Formula, Symmetry, Functional, Result, experiment
MnRhIrPt, Pmmm, DFT-r2SCAN, shear modulus 133 GPa; modulus of elasticity 337 GPa; negative ratio of transverse to axial strain 0.27; ρ_calc 16 g/cm^3; bulk modulus (K) 245 GPa; universal elastic anisotropy (AU) 0.49, -
BaCaP4O12, P21/c, DFT-r2SCAN, shear modulus 25.6 GPa; modulus of elasticity 63.9 GPa; negative ratio of transverse to axial strain 0.25; ρ_calc 3.20 g/cm^3; bulk modulus (K) 41.9 GPa; universal elastic anisotropy (AU) 0.90, -
La15MgIn4, P4/mmm, DFT-r2SCAN, shear modulus 20.8 GPa; modulus of elasticity 52.2 GPa; negative ratio of transverse to axial strain 0.25; ρ_calc 6.48 g/cm^3; bulk modulus (K) 35.4 GPa; universal elastic anisotropy (AU) 0.17, -
In6SbO12, R-3, DFT-r2SCAN, shear modulus 46.1 GPa; modulus of elasticity 127 GPa; negative ratio of transverse to axial strain 0.38; ρ_calc 7.13 g/cm^3; bulk modulus (K) 172 GPa; universal elastic anisotropy (AU) 0.29, -
GaTiSbO6, P42nm, DFT-r2SCAN, shear modulus 114 GPa; modulus of elasticity 291 GPa; negative ratio of transverse to axial strain 0.28; ρ_calc 5.81 g/cm^3; bulk modulus (K) 218 GPa; universal elastic anisotropy (AU) 1.2, -
Sr2IrPtAl4, Amm2, DFT-r2SCAN, shear modulus 38.7 GPa; modulus of elasticity 96.9 GPa; negative ratio of transverse to axial strain 0.25; ρ_calc 6.24 g/cm^3; bulk modulus (K) 61.7 GPa; universal elastic anisotropy (AU) 1.0, -
LaPdIn, P-62m, DFT-r2SCAN, shear modulus 23.9 GPa; modulus of elasticity 65.1 GPa; negative ratio of transverse to axial strain 0.36; ρ_calc 8.23 g/cm^3; bulk modulus (K) 79.7 GPa; universal elastic anisotropy (AU) 1.4, -
Mn3Ir, I4/mmm, DFT-r2SCAN, shear modulus 82 GPa; modulus of elasticity 205 GPa, -
Hf3B4Se, P-6m2, DFT-r2SCAN, shear modulus 181 GPa; modulus of elasticity 422 GPa, -
NiAu2GeO4, P2/m, r2SCAN+U, shear modulus 60.0 GPa; modulus of elasticity 162 GPa; negative ratio of transverse to axial strain 0.35; ρ_calc 10.3 g/cm^3; bulk modulus (K) 168 GPa; universal elastic anisotropy (AU) 2.5, -
Th4Ge3Sb, Cmmm, DFT-r2SCAN, shear modulus 50 GPa; modulus of elasticity 126 GPa, -
CsCl-type PdIn, -, DFT-r2SCAN, shear modulus 35.1 GPa; modulus of elasticity 96.8 GPa; negative ratio of transverse to axial strain 0.38; ρ_calc 10.5 g/cm^3; bulk modulus (K) 134 GPa; universal elastic anisotropy (AU) 2.1, -
Zr2SnC MAX phase, -, DFT-r2SCAN, shear modulus 86.7 GPa; modulus of elasticity 215 GPa; negative ratio of transverse to axial strain 0.24; ρ_calc 7.19 g/cm^3; bulk modulus (K) 137 GPa; universal elastic anisotropy (AU) 0.05, "Young's modulus 178 GPa (211 MAX phase), density 7.16 g/cm³"
ordered Mg0.75Zn0.25O, P-43m, DFT-r2SCAN, shear modulus 48.3 GPa; modulus of elasticity 129 GPa; negative ratio of transverse to axial strain 0.34; ρ_calc 3.55 g/cm^3; bulk modulus (K) 131 GPa; universal elastic anisotropy (AU) 2.4, -
CaVMnP2, I-4m2, DFT-r2SCAN, shear modulus 29.2 GPa; modulus of elasticity 75.2 GPa; negative ratio of transverse to axial strain 0.29; ρ_calc 3.91 g/cm^3; bulk modulus (K) 55.7 GPa; universal elastic anisotropy (AU) 1.4, -
BaCuAs, P-6m2, r2SCAN+rVV10, shear modulus 39.2 GPa; modulus of elasticity 96.6 GPa; negative ratio of transverse to axial strain 0.23; ρ_calc 6.21 g/cm^3; bulk modulus (K) 59.6 GPa; universal elastic anisotropy (AU) 0.13, -
IrO2, Pa-3, DFT-r2SCAN, shear modulus 159 GPa; modulus of elasticity 410 GPa, -
K6MnTe4, P63mc, r2SCAN+rVV10, shear modulus 8.0 GPa; modulus of elasticity 20.8 GPa; negative ratio of transverse to axial strain 0.30; ρ_calc 3.11 g/cm^3; bulk modulus (K) 16.2 GPa; universal elastic anisotropy (AU) 0.69, -
Nb5AlP2, I4/mcm, DFT-r2SCAN, shear modulus 116 GPa; modulus of elasticity 288 GPa; negative ratio of transverse to axial strain 0.25; ρ_calc 7.14 g/cm^3; bulk modulus (K) 191 GPa; universal elastic anisotropy (AU) 0.01, -
Na4Al3Ge20, Pm-3n, r2SCAN+rVV10, shear modulus 34 GPa; modulus of elasticity 87 GPa, -
HfZrZn2Al, Amm2, DFT-r2SCAN, shear modulus 72.9 GPa; modulus of elasticity 181 GPa; negative ratio of transverse to axial strain 0.24; ρ_calc 8.10 g/cm^3; bulk modulus (K) 117 GPa; universal elastic anisotropy (AU) 0.36, -
C9H15N9OZn, Cc, r2SCAN+rVV10, shear modulus 6.0 GPa; modulus of elasticity 16.5 GPa; negative ratio of transverse to axial strain 0.37; ρ_calc 1.69 g/cm^3; bulk modulus (K) 20.3 GPa; universal elastic anisotropy (AU) 0.90, -
Sr2InSn2, C2/m, DFT-r2SCAN, shear modulus 17.0 GPa; modulus of elasticity 44.2 GPa; negative ratio of transverse to axial strain 0.30; ρ_calc 5.41 g/cm^3; bulk modulus (K) 36.5 GPa; universal elastic anisotropy (AU) 1.4, -
Ca2Ir3Al, R-3m, DFT-r2SCAN, shear modulus 55.4 GPa; modulus of elasticity 147 GPa; negative ratio of transverse to axial strain 0.33; ρ_calc 10.6 g/cm^3; bulk modulus (K) 145 GPa; universal elastic anisotropy (AU) 0.31, -